## U2Ni2In (P4/mbm)
DFT-r2SCAN results
sizes of spin moments (with spin-orbit coupling, U): 1.78 μB

## FeAuI4 (I-4, no. 82)
r2SCAN+U+rVV10 results
sizes of spin moments (with spin-orbit coupling, Fe): 3.76 μB

## Fe5RhIr6 (Cmmm, no. 65)
DFT-r2SCAN results
sizes of spin moments (with spin-orbit coupling, Rh): 0.34 μB

## Rb2OsBr5Cl (I4mm, no. 107)
r2SCAN+rVV10 results
sizes of spin moments (with spin-orbit coupling, Os): 1.03 μB

## Cd2NpI8 (C2/m)
r2SCAN+rVV10 results
sizes of spin moments (with spin-orbit coupling, Np): 3.05 μB

## ReH2Cl6 (C2/c, no. 15)
r2SCAN+rVV10 results
sizes of spin moments (with spin-orbit coupling, Re): 1.59 μB

## Rh2Pt3Cu3 (Immm, no. 71)
DFT-r2SCAN results
sizes of spin moments (with spin-orbit coupling, Rh): 0.81 μB

## Ag2UO2(PO4)2 (C2/m)
DFT-r2SCAN results
sizes of spin moments (with spin-orbit coupling, Ag): 0.45 μB

## EuLuCuTe3 (Cmcm, no. 63)
r2SCAN+rVV10 results
sizes of spin moments (with spin-orbit coupling, Eu): 6.89 μB
net spin moment (with spin-orbit coupling): 6.98 μB per formula unit

## FrBa2Co2F9 (R3m, no. 160)
r2SCAN+U results
sizes of spin moments (with spin-orbit coupling, Co): 2.61 μB

## Ti3Te (Pm-3m, no. 221)
DFT-r2SCAN results
sizes of spin moments (with spin-orbit coupling, Ti): 0.50 μB

## K3PaNp2O9 (P-3m1, no. 164)
DFT-r2SCAN results
sizes of spin moments (with spin-orbit coupling, Np): 1.68 μB

## MnGa2WO8 (Cmmm, no. 65)
r2SCAN+U results
sizes of spin moments (with spin-orbit coupling, Mn): 2.59 μB

## Mg2MoPt9 (P4/mmm)
DFT-r2SCAN results
sizes of spin moments (with spin-orbit coupling, Mo): 0.40 μB
net spin moment (with spin-orbit coupling): 0.43 μB per formula unit

## Ca2Sc3Sb4 (P21/c, no. 14)
r2SCAN+rVV10 results
sizes of spin moments (with spin-orbit coupling, Sc): 0.20 μB
net spin moment (with spin-orbit coupling): 0.97 μB per formula unit

## MnSnVSe3 (Cmcm)
DFT-r2SCAN results
sizes of spin moments (with spin-orbit coupling, Mn): 3.96 μB
sizes of spin moments (with spin-orbit coupling, V): 2.07 μB

## Fr2NaAmF6 (Fm-3m, no. 225)
DFT-r2SCAN results
sizes of spin moments (with spin-orbit coupling, Am): 5.20 μB
net spin moment (with spin-orbit coupling): 5.83 μB per formula unit

## Na2PbCoO4 (I-4, no. 82)
r2SCAN+U results
sizes of spin moments (with spin-orbit coupling, Co): 2.49 μB
net spin moment (with spin-orbit coupling): 3.00 μB per formula unit

## WFe4Rh (F-43m)
DFT-r2SCAN results
sizes of spin moments (with spin-orbit coupling, W): 0.78 μB
sizes of spin moments (with spin-orbit coupling, Fe): 2.50 μB
sizes of spin moments (with spin-orbit coupling, Rh): 0.46 μB
net spin moment (with spin-orbit coupling): 9.12 μB per formula unit

## Ni3TiSb2(PO4)6 (R3)
r2SCAN+U results
sizes of spin moments (with spin-orbit coupling, Ni): 1.71 μB
net spin moment (with spin-orbit coupling): 2.00 μB per formula unit

## AlCrWO6 (P-31c)
r2SCAN+U results
sizes of spin moments (with spin-orbit coupling, Cr): 2.48 μB

## Na3Bi3USe8 (R-3m, no. 166)
r2SCAN+rVV10 results
sizes of spin moments (with spin-orbit coupling, U): 1.82 μB

## MnAl2Te4 (P-42m)
r2SCAN+rVV10 results
sizes of spin moments (with spin-orbit coupling, Mn): 4.35 μB

## double perovskite Pb2MnWO6 (Pnma, no. 62)
r2SCAN+U results
sizes of spin moments (with spin-orbit coupling, Mn): 4.19 μB

## FePt14Ga (Amm2, no. 38)
DFT-r2SCAN results
sizes of spin moments (with spin-orbit coupling, Fe): 3.48 μB

## Sr2CoOsO6 (I4/m)
DFT-r2SCAN results
sizes of spin moments (with spin-orbit coupling, Co): 2.71 μB
sizes of spin moments (with spin-orbit coupling, Os): 0.94 μB
sizes of spin moments (with spin-orbit coupling, O): 0.14 μB

## Tl3Pu2VSe6 (C2/m, no. 12)
r2SCAN+rVV10 results
sizes of spin moments (with spin-orbit coupling, Pu): 4.46 μB
sizes of spin moments (with spin-orbit coupling, V): 2.32 μB
net spin moment (with spin-orbit coupling): 11.71 μB per formula unit

## Rb3Cr2PuSe6 (C2/m, no. 12)
r2SCAN+rVV10 results
sizes of spin moments (with spin-orbit coupling, Cr): 3.05 μB
sizes of spin moments (with spin-orbit coupling, Pu): 4.59 μB
net spin moment (with spin-orbit coupling): 10.85 μB per formula unit

## YbYS3 (Cmcm)
DFT-r2SCAN results
sizes of spin moments (with spin-orbit coupling, Yb): 0.63 μB

## USe2Br2 (C2/m, no. 12)
r2SCAN+rVV10 results
sizes of spin moments (with spin-orbit coupling, U): 1.88 μB

## NaAgReCl6 (P-31c, no. 163)
r2SCAN+rVV10 results
sizes of spin moments (with spin-orbit coupling, Re): 1.76 μB

## Tl2Ra2Cu2HgO8 (I4mm, no. 107)
r2SCAN+U results
sizes of spin moments (with spin-orbit coupling, Cu): 0.59 μB